formula & symmetry & method & result \\
\hline
tetragonal V₂CoGa & P4/mmm & r²SCAN+SOC & magnetic anisotropy energy density 0.13 MJ/m³ \\
Hf2Fe3Sn & P63/mmc & DFT (r2SCAN) & density of states at the Fermi level 0.50 per eV per atom \\
tetragonal ordered Mg₀.₂₅Zn₀.₇₅Se & I-42m & DFT (r2SCAN) & calculated bandgap energy 2.18 eV \\
monoclinic Mg₂Pd₂Au₃ & C2/m & DFT (r2SCAN) & calculated bandgap energy 0.00 eV \\
KEu(SO4)2 & P-1 & r²SCAN shifted to the HSE06 gap & refractive index at 589 nm in a direction 20° from the b axis 1.70; refractive index (589 nm, 45° from c) 1.77; 589 nm refractive index along an indicatrix axis inclined at 43° to a 1.83 \\
rhombohedral CsNaTlSb & R3m & r²SCAN+rVV10 shifted to the HSE06 gap & calculated E_onset − Eg 0.30 eV; threshold energy for direct absorption of 10 per micrometer 1.42 eV; α_direct at λ = 589 nm 24 per μm; ideal PCE at 0.5 μm absorber thickness (direct transitions only) 24.1 % \\
monoclinic LaNiPoO₆ & C2 & r²SCAN+U & density of states effective mass for electrons 3.6 m0; 300 K effective density of conduction-band states NC 1.7e+20 cm⁻³; energy separation to the next conduction band of the same spin 0.97 eV; separation between the spin-up and spin-down conduction band minima 0.65 eV; effective mass (holes) 4.4 m0; hole DOS mass mdh 3.5 m0 \\
monoclinic CrZrSe₄ & P2/m & r²SCAN+rVV10 & atomic volume 22.8 A^3/atom \\